Computed values

NaTa3Ir3CuSnGeSb2 (#160) by Boltzmann equation in the hybrid HSE06 (remark: without scattering by electrons) → ratio of the lattice thermal conductivity in HSE06 at 300 K in the best direction to that in the worst 10.3, lattice thermal conductivity in HSE06 at 300 K in the worst direction 0.21 W/(m K), mean lattice thermal conductivity at 300 K by the Boltzmann equation in HSE06 1.48 W/(m K)